Simulation summary

- Ba3SrHfO6 [R-3c]: HSEsol magnetic moment 0.00 μB/formula unit
- AgMgGaTe3 [Cm]: r²SCAN magnetic moment 0.00 μB/formula unit
- Y2FeCrO6 [P21/c]: r2SCAN+rVV10 magnetic moment 2.0 μB/formula unit
- B2 YIr [Pm-3m]: LAK (remark: in its own antiferromagnetic order) magnetic moment 0.00 μB/formula unit
- Ra3Lu4O9 [R-3m]: r²SCAN magnetic moment 0.00 μB/formula unit
- Al6TaV3O16 [P-1]: HSE06 magnetic moment 0.00 μB/formula unit
- AuMo2S4Cl [Pmm2]: r2SCAN+rVV10 magnetic moment 0.00 μB/formula unit
- Cr3SnC [Cmcm]: r²SCAN magnetic moment 0.00 μB/formula unit
- HfMoZrTiO8 [P2]: LDA (remark: another spin order may be lower) magnetic moment 1.92 μB/formula unit
- BaCaMgWN4 [Pca21]: r²SCAN magnetic moment 0.00 μB/formula unit
- Ag2Ni2TeO6 [C2/m]: PBEsol+SOC (remark: other calculations of this phase find no net moment) magnetic moment 3.98 μB/formula unit
- AlVSiO5 [Pnma]: HSE06 magnetic moment 0.00 μB/formula unit
- MgMn4O8 [R-3m]: r2SCAN+U magnetic moment 4.00 μB/formula unit
- Y2Fe14B [P42/mnm]: revPBE+D3 magnetic moment 30.06 μB/formula unit
- VNi2Si2 [I4/mmm]: PBEsol (remark: another spin order may be lower) magnetic moment 0.94 μB/formula unit
- CsCl-type ZrOs: LDA magnetic moment 0.00 μB/formula unit